Calculated properties

| crystal | space group | method | remark | result |
|---|---|---|---|---|
| tantalum tungsten nitride TaWN | #157 | MACE-MPA-0 (machine-learned potential) | - | unit cell volume 117.0 Å³; number of atoms in the cell 9; volume per atom 13.00 Å³ |
| gallium aluminum arsenide GaAlAs2 | #156 | DFT-r2SCAN | - | unit cell volume 365.3 Å³; number of formula units Z 4 |
| Cd3Al2GaBi3Te3 | #8 | DFT (LDA) | - | unit cell volume 768.6 Å³; number of formula units Z 2; volume per atom 32.02 Å³ |
| TiSnS2Se2 | P-3m1 | r2SCAN+rVV10 | - | conventional cell volume (6 atoms) 136.1 Å³ |
| magnesium tin sulfide Mg3SnS4 | #123 | CHGNet 0.3.0 (machine-learned potential) | - | unit-cell volume 156.6 Å³; number of atoms in the cell 8 |
| La2Co2AlB2 | C2/c | DFT-PBE | - | unit cell volume 908.3 Å³; number of formula units Z 8 |
| MgAt2 | #122 | PET-MAD-S 1.6 (machine-learned potential) | doubtful: it relaxed to a cell whose proportions differ from the given one's by over 8% | volume of the unit cell 526.9 Å³; number of atoms in the cell 12; volume per atom 43.91 Å³ |
| aluminum gallium tin iodide AlGaSnI6 | #146 | r2SCAN+D3(BJ) | - | volume of the conventional unit cell (hexagonal axes) 1107 Å³; number of atoms in the cell 27; volume per atom 40.98 Å³ |
| calcium tantalum nitride Ca2TaN3 | #15 | r2SCAN+SOC | - | unit-cell volume (24 atoms) 367.5 Å³ |
| CSi5 | #119 | PET-MAD-S 1.6 (machine-learned potential) | - | volume of the unit cell 196.7 Å³; number of formula units Z 2 |
| perovskite neodymium scandate | - | DFT-PBE | - | volume of the conventional unit cell 263.8 Å³; number of atoms in the cell 20 |
| tungsten oxydichloride | #12 | rev-vdW-DF2 | - | volume of the unit cell (16 atoms) 305.0 Å³ |